{"compound": "Sr2CaAs2", "space_group": "Ibam", "system": "conduction electrons", "method": "r2SCAN with spin–orbit coupling", "highest power factor over relaxation time (300 K) [×10¹⁰ W/(m K² s)]": 9.4, "highest power factor over relaxation time (600 K) [×10¹⁰ W/(m K² s)]": 26, "highest power factor over relaxation time (900 K) [×10¹⁰ W/(m K² s)]": 38}